First-principles data

Crystal	Symmetry	Method	Maximum first-shell Pb–neighbour separation r_max [angstrom]
orthorhombic PbO2	#58	DFT (PBEsol)	2.181